Calculated properties

Task: estimate the r²SCAN + SOC result for Tl2BaNb2O7 (C2/m).
Answer: SOC-induced valence-band spin splitting 0.00 meV, VB spin-splitting coefficient α 0.00 eV Å, conduction band spin-splitting energy 0.00 meV and conduction-band spin-splitting coefficient α 0.00 eV Å

Task: estimate the r²SCAN+U result for Mo2La5O12 (#5).
Answer: largest atomic magnetic moment 1.04 Bohr magnetons and magnetization 0.00 T

Task: estimate the DFT (r2SCAN) result for Sc7CoCl12 (#148).
Answer: energy above the convex hull 0.0 meV atom⁻¹, atomization energy per atom 4.50 eV atom⁻¹ and crystallographic density Dx 2.84 g/cm³

Task: estimate the hybrid DFT (HSE06) result for AlGaHgTe4 (#82).
Answer: calculated band gap Eg 1.91 eV

Task: estimate the r²SCAN + SOC result for Bi6TeO12 (R-3).
Answer: SOC-induced valence-band spin splitting 0.00 meV, VB spin-splitting coefficient α 0.00 eV Å, conduction band spin-splitting energy 0.00 meV and conduction-band spin-splitting coefficient α 0.00 eV Å

Q: What does r²SCAN+rVV10 give for AlBaRbTe3 (#63)?
A: The volume per atom is 40.4 Å³ per atom.

Task: estimate the SevenNet-l3i5 (machine-learned potential) result for Mo5Zr3 (#229).
Answer: K0 180 GPa

Q: What does DFT (r2SCAN) give for TiSc2N3 (#139)?
A: The plasma energy ħω_p along a is 5.0 eV and the c-axis plasma frequency is 5.0 eV.

Task: estimate the r²SCAN+U result for EuPb3 (Pm-3m).
Answer: Weiss constant θ -97 K, width of the magnon spectrum 4.4 meV and maximum magnon velocity v_max 3.3 km/s
When it is measured, the Curie-Weiss temperature is -47 K (AuCu3 type).

Task: estimate the DFT (r2SCAN) result for Cu2MgYGe2 (#164).
Answer: elastic stiffness constant C11 212 GPa, elastic stiffness constant C12 64.2 GPa, elastic stiffness constant C13 49.3 GPa, elastic stiffness constant C33 123 GPa, elastic stiffness constant C44 51.1 GPa and elastic stiffness constant C14 15.7 GPa

Task: estimate the DFT (r2SCAN) result for VMn3Co8Si4 (Pm-3m).
Answer: crystallographic density Dx 7.54 g/cm³, ΔE vs. competing phases -3 meV atom⁻¹, atomization energy per atom 4.93 eV atom⁻¹ and electronic density of states at the Fermi level N(EF) 0.25 per eV per atom

Q: What does DFT (r2SCAN) give for Cu3Mg4 (#191)?
A: The unscreened Drude plasma energy is 6.31 eV, the lowest of the three principal unscreened plasma energies is 5.88 eV, the energy of the lowest plasmon mode is 11.27 eV, the plasmonic figure of merit −ε′/ε″ at 633 nm is 2.3, the absorptance averaged over the solar spectrum in the opaque limit is 18 % and the luminous transmittance T_lum for a 10 nm thin film is 28 %.

Task: estimate the DFT (PBEsol) result for Hg3Zn2Se2Te3 (Imm2) (on the lattice of Cd3Zn2Se2Te3).
Answer: calculated band gap Eg 0.00 eV

Q: What does hybrid DFT (HSE06) give for UCu2NaBr8 (#2)?
A: The calculated band gap Eg is 1.41 eV.

Task: estimate the DFT (r2SCAN) result for CoMn3V2 (#166).
Answer: crystallographic density Dx 7.876 g/cm³, nearest-neighbor distance averaged over all atoms 2.404 Å, cell length a 4.511 Å, lattice parameter c 11.69 Å and mean bond length between the V site and its 16 nearest neighbours 2.727 Å

Task: estimate the r²SCAN+rVV10 result for BiLa4Sb2Se (#10).
Answer: K0 60 GPa

Task: estimate the DFT (r2SCAN) result for AlMn8Hf3 (#8).
Answer: volume per atom 15.4 Å³ per atom

Task: estimate the r²SCAN+rVV10 result for BaAl2Cl8 (P2/c).
Answer: average phonon frequency of the Ba atoms 79 1/cm, average phonon frequency of the Al atoms 368 1/cm and average phonon frequency of the Cl atoms 165 1/cm

Q: What does hybrid DFT (HSE06) give for BeHgGe2P4 (Aem2)?
A: The crystallographic density Dx is 5.023 g/cm³, the nearest-neighbor distance averaged over all atoms is 2.289 Å, the cell length a is 7.694 Å, the lattice parameter b is 7.691 Å and the lattice parameter c is 10.70 Å.

Q: What does r²SCAN shifted to the HSE06 gap give for NbKTeO6 (#46)?
A: The long-wavelength refractive index is 1.89, the high-frequency dielectric constant is 3.58, the index of refraction at 589 nm is 1.94, the static electronic birefringence is 0.083, the birefringence Δn at 589 nm is 0.094 and the constringence is 27.

Q: What does r²SCAN+rVV10 give for ScCe2Na3Se6 (#12)?
A: The electron effective mass m* is 0.92 m_0.

Q: What does r²SCAN with HSE06 band edges give for a vacancy on the S sublattice (VS) in GaZn3AgS5 (#1) (1a site (0.1, 0.13, 0.4), most favorable growth conditions for the defect) (remark: further charges may be stable)?
A: The formation energy E_f of the defect with charge +2 for a Fermi level at the top of the valence band is 0.13 eV, the formation energy E_f of the defect with charge +1 for a Fermi level at the top of the valence band is 1.54 eV, the formation energy E_f of the defect with charge 0 for a Fermi level at the top of the valence band is 2.12 eV, the formation energy E_f of the defect with charge -1 for a Fermi level at the top of the valence band is 4.70 eV and the formation energy E_f of the defect with charge -2 for a Fermi level at the top of the valence band is 7.21 eV.

Q: What does DFT (r2SCAN) give for InRhTb (#189)?
A: The unscreened Drude plasma energy is 3.46 eV, the lowest of the three principal unscreened plasma energies is 2.93 eV, the energy of the lowest plasmon mode is 13.16 eV, the absorptance averaged over the solar spectrum in the opaque limit is 41 %, the luminous transmittance T_lum for a 10 nm thin film is 27 % and the hyperbolic bandwidth is 0.00 eV.

Task: estimate the SevenNet-0 (machine-learned potential) result for AlAu5Hf (#123) (remark: doubtful: it relaxed to a cell whose proportions differ from the given one's by over 8%).
Answer: softest optical mode frequency at q = 0 (negative if unstable) 40.86 1/cm